Computed values

Task: estimate the r2SCAN meta-GGA result for YAl$_{31}$C$_{16}$Se$_{8}$S$_{8}$ (P1, triclinic).
Answer: cell volume (64 atoms) 1029 Å³

Q: What does vdW-DF3-opt2 give for SrLaCu$_{2}$As$_{2}$ (P$\bar{3}$m1, trigonal)?
A: The cell volume (Z = 1) is 129.8 Å³.

Task: estimate the mBEEF result for beta-W.
Answer: cell volume 125.3 Å³ and number of atoms in the cell 8

Q: What does PET-OMat-S (machine-learned potential) give for Cd$_{3}$ZnIn$_{2}$ (P4/mmm, tetragonal) (remark: doubtful: it relaxed to a cell whose proportions differ from the given one's by over 8%)?
A: The cell volume is 140.4 Å³, the number of formula units Z is 1 and the volume per atom is 23.41 Å³.

Q: What does GFN1-xTB (tight binding) give for In$_{3}$P$_{2}$As (P3m1, trigonal)?
A: The cell volume is 162.2 Å³ and the number of atoms in the cell is 6.

Q: What does GFN1-xTB (tight binding) give for ZrGeSi4N8 (Pm) (remark: doubtful: it relaxed to a cell whose proportions differ from the given one's by over 8%)?
A: The cell volume (Z = 1) is 163.3 Å³.

Q: What does r2SCAN meta-GGA give for Ir$_{2}$CuSn (Fm$\bar{3}$m, cubic)?
A: The cell volume (Z = 4) is 237.7 Å³.

Q: What does r2SCAN meta-GGA give for cubic Laves phase TmPt$_{2}$?
A: The cell volume is 436.6 Å³ and the number of atoms in the cell is 24.

Q: What does r2SCAN meta-GGA give for CeLu$_{2}$Sc$_{2}$Al$_{5}$ (R$\bar{3}$m, rhombohedral)?
A: The cell volume (hexagonal axes) is 639.9 Å³, the number of formula units Z is 3 and the volume per atom is 21.33 Å³.

Q: What does optB88-vdW give for HfTeH$_{2}$ (R3m, rhombohedral)?
A: The cell volume (hexagonal axes) is 167.0 Å³, the number of formula units Z is 3 and the volume per atom is 13.92 Å³.

Q: What does PET-OMat-S+D3(BJ) (machine-learned potential) give for thortveitite-type Sc$_{2}$Si$_{2}$O$_{7}$?
A: The cell volume is 255.7 Å³, the number of atoms in the cell is 22 and the volume per atom is 11.62 Å³.

Q: What does r2SCAN meta-GGA give for LaSc$_{2}$Si$_{4}$ (Immm, orthorhombic)?
A: The cell volume (Z = 2) is 275.0 Å³.

Q: What does PET-OMat-S+D3(BJ) (machine-learned potential) give for C$_{2}$H$_{6}$Cl$_{5}$SeTa (Cmc2$_{1}$, orthorhombic)?
A: The cell volume is 1035 Å³ and the number of atoms in the cell is 60.

Q: What does MACE-MPA-0 (machine-learned potential) give for Ga$_{6}$NP$_{3}$Sb$_{2}$ (P3m1, trigonal)?
A: The cell volume is 262.6 Å³ and the number of formula units Z is 1.

Q: What does r2SCAN meta-GGA give for ZrRuB$_{2}$ (Pnma, orthorhombic)?
A: The cell volume (16 atoms) is 183.2 Å³ and the volume per atom is 11.45 Å³.

Task: estimate the r2SCAN+rVV10 result for BaFeF$_{4}$ (Cmc2$_{1}$, orthorhombic).
Answer: cell volume 354.7 Å³ and number of formula units Z 4

Q: What does DFT-LDA give for K$_{2}$PdO$_{3}$ (C2/m, monoclinic)?
A: The cell volume is 319.6 Å³ and the number of atoms in the cell is 24.

Task: estimate the r2SCAN meta-GGA result for CsKZnSn (P21/m).
Answer: cell volume 313.4 Å³ and number of atoms in the cell 8

Q: What does DFT (PBEsol) give for 2H-SiC?
A: The cell volume (Z = 2) is 41.36 Å³.

Task: estimate the rev-vdW-DF2 result for Sc2Sb2Se3Te3 (Cm).
Answer: cell volume (20 atoms) 578.9 Å³ and volume per atom 28.95 Å³

Task: estimate the N12 result for HfPd2 (P6/mmm).
Answer: cell volume 49.90 Å³ and number of atoms in the cell 3

Q: What does r2SCAN meta-GGA give for ZrNbO4 (I41md)?
A: The cell volume is 296.9 Å³ and the number of formula units Z is 4.

Task: estimate the r2SCAN+rVV10 result for Y$_{4}$O (C2/c, monoclinic).
Answer: cell volume 576.6 Å³, number of atoms in the cell 20 and volume per atom 28.83 Å³

Q: What does B3LYP give for InGa$_{31}$O$_{48}$ (R3, rhombohedral)?
A: The cell volume (hexagonal axes) is 2395 Å³ and the number of atoms in the cell is 240.